DFT results

Cr2 Ga1 Na1 O8 (space group C2/m), +1.2% biaxial strain parallel to (100); PBEsol; mean electron mass: 2.31 m_e
N2 O1 Sc1 Ta1 (space group Fmmm); r2SCAN; mean electron mass: 0.94 m_e
As1 Mg2 Na2 P1 (space group P-4m2), with the lattice vectors of Na2Cd2AsP; PBEsol+D3; mean electron mass: 0.10 m_e
Al3 As1 Sb2 (space group P3m1); WC; mean electron mass: 0.09 m_e
β-BiB3O6 (space group P21/c); r2SCAN; mean electron mass: 6.20 m_e
K2 Li1 Sb1 (space group R3m); WC; mean electron mass: 0.14 m_e
C8H12O4 (space group P-1), 6 GPa; LDA; mean electron mass: 2.88 m_e
Br5 K2 Li1 Zn1 (space group Cmc21); r2SCAN+rVV10; mean electron mass: 0.42 m_e
C12H12CdO6 (space group C2221); r2SCAN+rVV10; mean electron mass: 3.30 m_e
Co1 Ge1 V1 (space group F-43m); HLE16; mean electron mass: 0.29 m_e
Ca1 La2 O6 Zr1 (space group R-3); r2SCAN; mean electron mass: 8.40 m_e
Cd1 Ge2 O8 Ra3 (space group P-3m1); r2SCAN; mean electron mass: 0.33 m_e
Ba3 S2 Se1 (space group C2/c); r2SCAN+rVV10; mean electron mass: 0.44 m_e
(NH4)2SnCl6 (space group Fm-3m); r2SCAN+rVV10; mean electron mass: 0.53 m_e
CsLuP2O7 (space group P21/c); r2SCAN; mean electron mass: 0.50 m_e
Ba1 H1 I1 (space group P4/nmm); PBEsol; mean electron mass: 0.46 m_e
Fe2 Mn1 O24 P6 Sb2 (space group R-3); r2SCAN+U; mean electron mass: 28.00 m_e
B2O3-I, ε_[0001] = +3%, uniaxial; GLLB-SC (remark: doubtful: the k-points may have missed a band edge, or a crossing of bands); mean electron mass: 1.70 m_e
Cs3 La1 Tb2 Te6 (space group C2/m); r2SCAN+rVV10; mean electron mass: 0.49 m_e
Al4 As4 In1 Sb1 (space group I-4m2), with the lattice vectors of GaAl4As4Sb; PBEsol; mean electron mass: 0.13 m_e
Ga2TeSe4 (space group I4/m), +2% uniaxial strain along [001]; LDA; mean electron mass: 0.22 m_e
CsK2NpO4 (space group C2/m); r2SCAN; mean electron mass: 1.20 m_e
F12 Na1 Rb2 Sc3 (space group R-3m); r2SCAN; mean electron mass: 5.50 m_e
NaAlSiTe4 (space group I-4); vdW-DF-C09; mean electron mass: 2.00 m_e